DFT results

We ran hybrid DFT (HSE06) on SbAs3Te6 (space group P2_1/m) (+1.2% (001) biaxial strain) and found that its longest distance from Te to its first shell of neighbours is 3.472 Å and its strain normal to the (001) plane is -1.787 %.